Simulation summary

According to HSE06+D3(BJ), zirconium substituting for bismuth (ZrBi) (site 1 of 3) in Sc2Bi3SbTe9 (#8) (16.7% Zr-doped) (remark: doubtful) has a calculated maximum gap around the Fermi energy of 0.760 eV. At the DD-RSH-CAM level, Ta substituting for Ca in Ca2Al2O5 (Ima2) (1 in 8) (remark: doubtful) shows a calculated maximum gap around the Fermi energy of 3.606 eV.